First-principles data

Within DFT-HSE06, the (001) surface of K3FeO3 [C2/m] (ending in half a plane of K over K, from the bulk band edges) (remark: The ionisation energy lies outside the usual range, so it may be wrong) is found to have a valence band maximum below the vacuum level of 2.35 eV.
Within DFT-HSE06, the (101) surface of Ca3Al2O6 [I4/mmm] (10.8 Å film) is found to have a valence band maximum below the vacuum level of 5.77 eV.
a (11-1)-oriented monoclinic Ba3MoO6 surface [C2/m] (O-terminated, with Ba beneath, from the bulk band edges) was studied in DFT-r2SCAN, where its valence band maximum below the vacuum level equals 3.98 eV.
A (111) slab of cubic RuSe2 (ruthenium diselenide) [Pa-3] (terminated by 3 Se, with Se beneath, from the bulk band edges) was studied in DFT-r2SCAN, where its valence band maximum below the vacuum level equals 6.06 eV.
Within r2SCAN+U, a (11-20)-oriented trigonal MgZnCoF6 surface [P-31c] (terminated by 3 F, with MgZnCo beneath, from the bulk band edges) is found to have a valence band maximum below the vacuum level of 7.75 eV.
a (10-10)-oriented trigonal SrMg5P4 surface [P-3m1] (terminated by a half-occupied layer of SrMg, with Mg2P2 beneath, from the bulk band edges) was studied in DFT-r2SCAN, where its valence band maximum below the vacuum level equals 3.33 eV.
a (010)-oriented orthorhombic VNb2TaO8 surface [Imm2] (3.4-Å-thick slab) was studied in DFT-r2SCAN (remark: not the ground state), where its valence band maximum below the vacuum level equals 5.38 eV.
Within r2SCAN+U, a (101) slab of tetragonal Ca2MnO4 (dicalcium manganate) [I4/mmm] (O-terminated, with Ca beneath, from the bulk band edges) is found to have a valence band maximum below the vacuum level of 5.55 eV.
Within DFT-r2SCAN, a (40-1)-oriented monoclinic CoZr2S4 surface [Cm] (CoS2-terminated, with Co beneath, from the bulk band edges) is found to have a valence band maximum below the vacuum level of 4.20 eV.
a (100)-oriented monoclinic Sr2MnSn2O8 surface [C2/m] was studied in r2SCAN+U, where its valence band maximum below the vacuum level equals 3.43 eV.
a (100)-oriented tetragonal Cs2NiH4 surface [I4/mmm] (12.2-Å-thick slab) was studied in DFT-HSE06, where its valence band maximum below the vacuum level equals 4.07 eV.
Within DFT-r2SCAN, the (0001) surface of La4Ti3O12 [R-3] is found to have a valence band maximum below the vacuum level of 5.50 eV.